Simulation summary

At the r2SCAN meta-GGA level, tetragonal Zn3BaNaAs3 (P4/nmm, no. 129) shows a net magnetic moment of 0.00 μB per formula unit.

According to r2SCAN meta-GGA, orthorhombic VTa2N5 (Cmc2_1, no. 36) has a net magnetic moment of 0.00 μB per formula unit.

According to DFT-LDA, Hf2MoTiO8 (Pmm2) (remark: another spin order may be lower) has a net magnetic moment of 1.91 μB per formula unit.

At the r2SCAN meta-GGA level, monoclinic VBO4 (P2_1/c, no. 14) shows a net magnetic moment of 0.00 μB per formula unit.

According to DFT (PBEsol), BaFe2P2O8 (R-3) (remark: other calculations of this phase find no net moment) has a net magnetic moment of 8.00 μB per formula unit.

According to WC, rhombohedral InGdSe2 (R-3m, no. 166) (remark: other calculations of this phase find no net moment) has a net magnetic moment of 7.00 μB per formula unit.

According to MGGAC, tetragonal Fe4ScAs2 (P4_2/mnm, no. 136) has a net magnetic moment of 9.70 μB per formula unit.

According to DFT (PBEsol), cubic Os2HfSc (Fm-3m, no. 225) has a net magnetic moment of 0.00 μB per formula unit.

At the r2SCAN meta-GGA level, tetragonal IrCo3La2As4 (P-4m2, no. 115) shows a net magnetic moment of 0.00 μB per formula unit.

At the DFT (PBEsol) level, monoclinic SnMn3Sc2 (C2/m, no. 12) (remark: another spin order may be lower) shows a net magnetic moment of 5.07 μB per formula unit.

At the r2SCAN meta-GGA level, monoclinic PdNi3Si4 (Pm, no. 6) shows a net magnetic moment of 0.00 μB per formula unit.

At the r2SCAN meta-GGA level, orthorhombic Al3V13 (Amm2, no. 38) shows a net magnetic moment of 1.09 μB per formula unit.

At the r2SCAN+rVV10 level, triclinic Ga12Ba32O (P1, no. 1) shows a net magnetic moment of 2.21 μB per formula unit.

According to r2SCAN meta-GGA, monoclinic PdCuF6 (C2, no. 5) has a net magnetic moment of 1.00 μB per formula unit.

At the DFT (PBEsol) level, B27 HfB shows a net magnetic moment of 0.00 μB per formula unit.

According to r2SCAN+rVV10, hexagonal BaHAt (P-6m2, no. 187) has a net magnetic moment of 0.00 μB per formula unit.

At the HISS level, tetragonal Sn2Ir2Ce (P4/nmm, no. 129) (remark: other calculations of this phase find no net moment) shows a net magnetic moment of 1.06 μB per formula unit.

According to DFT (PBE), CsLiCl2 (P4/nmm) has a net magnetic moment of 0.00 μB per formula unit.

At the r2SCAN meta-GGA level, monoclinic CuP2O6 (C2/c, no. 15) (remark: the magnetic order is undecided) shows a net magnetic moment of 0.00 μB per formula unit.

At the HSE12s level, tetragonal ScNd2NO3 (I4mm, no. 107) (remark: another spin order may be lower) shows a net magnetic moment of 6.00 μB per formula unit.

According to MVS, tetragonal AuMg2CrN (P4/mmm, no. 123) (remark: not the ground state) has a net magnetic moment of 3.00 μB per formula unit.

At the r2SCAN meta-GGA level, tetragonal Ni2FeMg5O8 (P4/mmm, no. 123) (remark: not the ground state) shows a net magnetic moment of 8.0 μB per formula unit.

According to r2SCAN meta-GGA, Hf6PtSn2 (P-62m) has a net magnetic moment of 0.00 μB per formula unit.

According to r2SCAN meta-GGA, tetragonal Ni3Sc4Li (I4/mmm, no. 139) has a net magnetic moment of 0.00 μB per formula unit.

According to DFT (PBEsol), rhombohedral Co3RuMoNb (R3m, no. 160) (remark: another spin order may be lower) has a net magnetic moment of 1.00 μB per formula unit.

At the r2SCAN+rVV10 level, Cs6PI3 (R-3c) shows a net magnetic moment of 0.00 μB per formula unit.

According to rev-vdW-DF2, trigonal Bi2La3Sr3Se4 (P-3m1, no. 164) has a net magnetic moment of 0.00 μB per formula unit.

According to r2SCAN+rVV10, orthorhombic Hg3Te2Se (Imm2, no. 44) has a net magnetic moment of 0.00 μB per formula unit.

According to DFT-LDA, rhombohedral PbInCo4Fe2 (R-3m, no. 166) (remark: another spin order may be lower) has a net magnetic moment of 11.14 μB per formula unit.

According to PBE+U, BaCr2O5 (C2/m) (remark: another spin order may be lower) has a net magnetic moment of 4.0 μB per formula unit.

According to r2SCAN meta-GGA, grossite (Al4CaO7) has a net magnetic moment of 0.00 μB per formula unit.

According to r2SCAN meta-GGA, rhombohedral EuOF (remark: other calculations of this phase find no net moment) has a net magnetic moment of 6.0 μB per formula unit.